First-principles data

Formula; Space group; Functional; Result
tetragonal Sr₂Au₄Sn₃Bi; P4̄m2; DFT-r2SCAN; "average atomic basin volume of strontium from Bader analysis 20.8 Å³; average atomic basin volume of gold from Bader analysis 28.7 Å³; average atomic basin volume of tin from Bader analysis 24.8 Å³; average atomic basin volume of bismuth from Bader analysis 29.0 Å³"
In3Sn3Se8; R-3m; r2SCAN+rVV10; "CIELAB lightness L* 64; CIE a* -3; CIE 1976 b* coordinate -4; CIE 1976 a,b chroma 5"